First-principles data

r2SCAN+rVV10 predicts that amorphous Ge30Se48Te22 (remark: a learned potential made the glass) has a phonon entropy at room temperature of 5.08 k_B per atom and a zero-point energy per atom of 25.9 meV atom⁻¹.

r2SCAN gives Yb5Ru19P12 (space group P-62m) an E above hull of 0.0 meV atom⁻¹, a cohesive energy (E_coh) of 5.59 eV/atom, a density of states at the Fermi energy of 0.96 per eV per atom, an unrenormalised electronic heat capacity coefficient of 81.4 mJ/(mol K²), a density ρ of 9.91 g/cm3 and an energy of formation including the spin-orbit interaction of -0.867 eV/atom.

PET-OMAD-S (machine-learned potential) gives Ti2NbAl9 (space group P-3m1) an α_V/3 (300 K) of 12.59 ppm/°C, a Grüneisen γ(300 K) of 1.637, a heat capacity at room temperature under constant pressure of 272.8 J/(mol K) and an absolute entropy at 298.15 K of 298.2 J/(mol K).

PBEsol+DMFT predicts that Zr5Ru (space group C2/m) has a Sommerfeld coefficient γ of 18.750 mJ/(mol K²).

PBEsol+DMFT predicts that TiNi3Al2 (space group P4/mmm) has a Sommerfeld coefficient γ of 14.676 mJ/(mol K²).

r2SCAN+rVV10 predicts that CaLa3As4 (space group Pm-3m) has an E above hull of 88 meV atom⁻¹, a cohesive energy (E_coh) of 5.00 eV/atom, a density of states at the Fermi energy of 0.65 per eV per atom, an unrenormalised electronic heat capacity coefficient of 12.24 mJ/(mol K²) and a density ρ of 5.44 g/cm3.

PBEsol+DMFT predicts that TiMoGe2Si2 (space group Amm2) has a Sommerfeld coefficient γ of 6.264 mJ/(mol K²).

r2SCAN gives Be2TeSe (space group P-4m2) a S_vib(50 K) of 8.8 J/(mol K), a S_vib(100 K) of 29.6 J/(mol K), a S_vib(200 K) of 66.4 J/(mol K), a S_vib(298 K) of 96.4 J/(mol K), a S_vib(600 K) of 158.8 J/(mol K) and a S_vib(1000 K) of 208.0 J/(mol K).

r2SCAN predicts that Ta2NiP (space group P21/m) has an E above hull of 0.0 meV atom⁻¹, a cohesive energy (E_coh) of 6.75 eV/atom, a density of states at the Fermi energy of 0.43 per eV per atom, an unrenormalised electronic heat capacity coefficient of 4.08 mJ/(mol K²), a density ρ of 13.17 g/cm3 and an energy of formation including the spin-orbit interaction of -0.759 eV/atom.

r2SCAN gives YNiAl (space group Pnma) an E above hull of 0.0 meV atom⁻¹, a cohesive energy (E_coh) of 4.72 eV/atom, a density of states at the Fermi energy of 0.50 per eV per atom, an unrenormalised electronic heat capacity coefficient of 3.51 mJ/(mol K²) and a density ρ of 5.36 g/cm3.

r2SCAN predicts that HfZr3S6 (space group C2/m) has an E above hull of 6 meV atom⁻¹, a cohesive energy (E_coh) of 5.96 eV/atom, a density of states at the Fermi energy of 0.45 per eV per atom, an unrenormalised electronic heat capacity coefficient of 10.5 mJ/(mol K²), a density ρ of 5.27 g/cm3 and an energy of formation including the spin-orbit interaction of -1.840 eV/atom.

r2SCAN+U gives KCoPO4·H2O (space group Pc) a heat capacity C_v at 50 K of 29 J/(mol K), a heat capacity C_v at 100 K of 74 J/(mol K), a heat capacity C_v at 200 K of 127 J/(mol K), a heat capacity C_v at 298 K of 157 J/(mol K), a heat capacity C_v at 600 K of 202 J/(mol K) and a heat capacity C_v at 1000 K of 222 J/(mol K).

r2SCAN predicts that La2Ni3PtAs4 (space group P-4m2) has a cohesive energy (E_coh) of 4.84 eV/atom, a density of states at the Fermi energy of 0.40 per eV per atom, an unrenormalised electronic heat capacity coefficient of 9.4 mJ/(mol K²), a density ρ of 8.90 g/cm3 and an energy of formation including the spin-orbit interaction of -0.939 eV/atom.

PBEsol+DMFT predicts that Ti4GeC2S (space group Amm2) has a Sommerfeld coefficient γ of 9.168 mJ/(mol K²).

r2SCAN predicts that Sc5Mg2Cu2In (space group P4/mbm) has an E above hull of 75 meV atom⁻¹, a cohesive energy (E_coh) of 3.57 eV/atom, a density of states at the Fermi energy of 0.90 per eV per atom, an unrenormalised electronic heat capacity coefficient of 21.3 mJ/(mol K²) and a density ρ of 3.93 g/cm3.

r2SCAN+rVV10 gives InSn2Bi (space group Pmmn) an E above hull of 68 meV atom⁻¹, a cohesive energy (E_coh) of 2.98 eV/atom, a density of states at the Fermi energy of 0.45 per eV per atom, an unrenormalised electronic heat capacity coefficient of 4.20 mJ/(mol K²), a density ρ of 8.28 g/cm3 and an energy of formation including the spin-orbit interaction of 0.050 eV/atom.

r2SCAN gives CuSi2P3 (space group Imm2) an E above hull of 5 meV atom⁻¹, a cohesive energy (E_coh) of 4.17 eV/atom, a density of states at the Fermi energy of 0.05 per eV per atom, an unrenormalised electronic heat capacity coefficient of 0.72 mJ/(mol K²) and a density ρ of 3.30 g/cm3.

r2SCAN gives Y2Cu3Al (space group P63/mmc) an E above hull of 40 meV atom⁻¹, a cohesive energy (E_coh) of 4.24 eV/atom, a density of states at the Fermi energy of 0.48 per eV per atom, an unrenormalised electronic heat capacity coefficient of 6.78 mJ/(mol K²) and a density ρ of 6.25 g/cm3.

PBEsol+DMFT predicts that Zr2CoN2 (space group I4/mmm) has a Sommerfeld coefficient γ of 9.765 mJ/(mol K²).

PBEsol+DMFT predicts that Ta6W5Ru (space group Immm) has a Sommerfeld coefficient γ of 15.11 mJ/(mol K²).

r2SCAN+U gives La3MnGa5O14 (space group P321) a S_vib(50 K) of 39 J/(mol K), a S_vib(100 K) of 133 J/(mol K), a S_vib(200 K) of 322 J/(mol K), a S_vib(298 K) of 483 J/(mol K), a S_vib(600 K) of 826 J/(mol K) and a S_vib(1000 K) of 1104 J/(mol K).

a learned potential, harmonic, on a structure that the potential relaxed and DFT didn't predicts that Sr4CaAl9 (space group R-3m) (element: Al) has an upper edge divided by lower edge of the lowest-frequency gap in the phonon spectrum computed with a machine-learning force field (1 without a gap) of 1.1, a MLIP zero-point energy E_ZPE of 31.8 meV atom⁻¹, a vibrational contribution to the entropy at T = 298 K (ML potential) of 456 J/(mol K), a centroid of the Al partial VDOS from a machine-learned force field (MLFF) of 202 1/cm and a MLIP-predicted per-axis RMS thermal displacement of Al atoms at 298 K of 0.102 angstrom.

PBEsol+DMFT gives NbW2C2 (space group R-3m) a Sommerfeld coefficient γ of 4.850 mJ/(mol K²).

PBEsol+DMFT predicts that Ti3Te (space group Pm-3n) (+1% [001] uniaxial strain) has a Sommerfeld coefficient γ of 19.464 mJ/(mol K²).